DFT results

Compound	Symmetry	System	Method	Remark	E_f [eV]	experimental value
TaNbC2	Pmm2	neutral Nb-on-Ta antisite, 32-atom cell, from the pure elements	DFT-PBEsol	-	0.06	-
Al6IrPt3	P3m1, No. 156	neutral vacancy on the platinum sublattice (VPt) (site 2 of 3), 30-atom cell, from the pure elements	DFT-PBE	doubtful: it includes the strain energy of another functional's geometry	2.80	-
W3MoS6Se2	P3m1	neutral W vacancy (site 2 of 3), 36-atom cell, from the pure elements	PET-MAD-S 1.6 (machine-learned potential)	doubtful: it includes the strain energy of another functional's geometry	4.57	-
Hf8N5	P-4m2	neutral Hf vacancy (site 2 of 4), 26-atom cell, Hf-rich	AM05	doubtful: it includes the strain energy of another functional's geometry	3.21	-
Al2AsP	R3m, No. 160	neutral phosphorus self-interstitial (P_i), under -1% of biaxial strain in the (0001) plane ({111} on the underlying cubic axes), 28-atom cell, from the pure elements	DFT-PBEsol	-	2.96	-
alpha-CdP2	-	neutral vacancy on the cadmium sublattice (VCd), 24-atom cell, Cd-rich	PET-OMat-S (machine-learned potential)	-	1.63	-
α-Cr	-	neutral single vacancy (VCr), 32-atom cell, from the pure elements	DFT-PBEsol	-	3.02	Cr (bcc, Im-3m): vacancy formation energy = 2.1 eV
Al2NP	R-3m	neutral Al vacancy, 28-atom cell, from the pure elements	DFT (r2SCAN)	-	-1.69	-